First-principles data

r²SCAN gives the cesium cobalt selenide CsCo2Se2 (space group I4/mmm, No. 139) a density ρ of 5.81 g/cm³, a ΔE vs. competing phases of 68 meV per atom and an atomisation energy per atom of 3.65 eV per atom.
r2SCAN+rVV10 predicts that the rubidium zinc antimonide RbZn3Sb3 (space group Pm-3n, No. 223) has a density ρ of 5.21 g/cm³, a ΔE vs. competing phases of 63 meV per atom, an atomisation energy per atom of 2.23 eV per atom and an electronic DOS g(EF) of 0.47 per eV per atom.
vdW-DF-cx predicts that BiSF (space group Pmn21, No. 31) has a density ρ of 8.08 g/cm³.
r²SCAN predicts that the sodium iridium oxide Na5Ir3O12 (space group R-3, No. 148) has a density ρ of 6.38 g/cm³, a ΔE vs. competing phases of 105 meV per atom, an atomisation energy per atom of 4.13 eV per atom and an electronic DOS g(EF) of 0.45 per eV per atom.